Crystal & Symmetry & Theory & Remark & Result \\
\hline
PtIr$_{2}$O$_{6}$ & R$\bar{3}$m & DFT-r2SCAN & - & volume of the conventional unit cell (hexagonal axes) 328.6 Å³; number of formula units Z 3 \\
NaBa3SbO6 & R-3c & DFT-HSE06 & - & volume of the conventional unit cell (hexagonal axes, 66 atoms) 1090 Å³ \\
SrPbSn$_{2}$O$_{6}$ & I$\bar{4}$2m & MACE-MPA-0 (machine-learned potential) & - & volume of the conventional unit cell 276.6 Å³; number of atoms in the cell 20 \\
LaGaN$_{2}$ & Cmcm & DFT-r2SCAN & - & cell volume V (16 atoms) 224.6 Å³ \\
InGa7N8 & P3m1 & DFT (LDA) & - & cell volume 185.0 Å³; number of atoms in the cell 16 \\
In$_{2}$GaP$_{3}$ & P3m1 & PBE+D4 & - & volume of the conventional unit cell 143.3 Å³; number of atoms in the cell 6 \\
CdHgTl2Cl2 & P-4m2 & DFT-PBEsol & - & conventional cell volume 167.1 Å³; number of formula units Z 1 \\
Ga2Al2Sb3P & P3m1 & DFT-PBEsol & - & unit cell volume (8 atoms) 212.5 Å³ \\
Cu$_{3}$VO$_{6}$ & Cmc2$_{1}$ & r2SCAN+U+rVV10 & - & cell volume 487.2 Å³; number of formula units Z 4 \\
Ni$_{7}$AuIn$_{4}$ & P$\bar{6}$m2 & vdW-DF3-opt1 & - & unit cell volume 172.0 Å³; number of formula units Z 1; volume per atom 14.34 Å³ \\
MoWO$_{4}$F$_{4}$ & C2/m & r2SCAN+rVV10 & - & unit cell volume 496.7 Å³; number of formula units Z 4 \\
Lu$_{6}$TeO$_{12}$ & R$\bar{3}$ & rev-vdW-DF2 & - & unit cell volume (hexagonal axes, Z = 3) 739.9 Å³ \\
CoTi$_{2}$Te$_{4}$ & C2/m & DFT-r2SCAN & - & unit cell volume (14 atoms) 332.6 Å³ \\
CdAg$_{3}$ & P6$_{3}$/mmc & DFT-PBEsol & - & unit-cell volume 138.5 Å³; number of atoms in the cell 8 \\
HfZrMo$_{2}$ & P4/mmm & DFT-PBEsol & - & volume of the unit cell 71.18 Å³; number of formula units Z 1 \\
LaZnGeI & R$\bar{3}$m & rev-vdW-DF2 & - & unit-cell volume (hexagonal axes, Z = 6) 699.5 Å³ \\
Hg2Zn5S6Te & R3m & PBE+D3 & - & unit cell volume (hexagonal axes) 946.9 Å³; number of atoms in the cell 42 \\
MgIn$_{2}$GeO$_{6}$ & P4/mmm & DFT-PBEsol & - & unit-cell volume (10 atoms) 108.3 Å³ \\
Sb$_{2}$RuAlO$_{6}$ & C2/m & PW91 & - & unit cell volume 242.3 Å³; number of formula units Z 2; volume per atom 12.11 Å³ \\
Fe$_{10}$BeZn & P4/mmm & DFT-r2SCAN & - & unit-cell volume 138.4 Å³; number of formula units Z 1; volume per atom 11.53 Å³ \\
Ag3Au5S4 & P1 & r2SCAN+rVV10 & - & unit-cell volume 244.1 Å³; number of atoms in the cell 12; volume per atom 20.34 Å³ \\
Hg$_{6}$S$_{3}$Te$_{2}$Se & P31m & DFT-PBE & doubtful & volume of the unit cell (Z = 1) 368.7 Å³ \\
GaAlO$_{3}$ & R3c & DFT-PBEsol & - & conventional cell volume (hexagonal axes, 30 atoms) 273.9 Å³; volume per atom 9.129 Å³ \\
Sc$_{3}$Ru$_{3}$BP$_{2}$ & P$\bar{6}$2m & DFT-r2SCAN & - & cell volume V (Z = 1) 127.0 Å³ \\